| compound | symmetry | case | method | thickness for an optical density of 3 at 193 nm [nm] | film's refractive index n at 193 nm | film's extinction coefficient k at 193 nm |
|---|---|---|---|---|---|---|
| MnBaTeO6 | No. 149 | gap: HSE06 | r²SCAN+U with the gap of HSE06, with independent particles | 119 | 2.23 | 0.88 |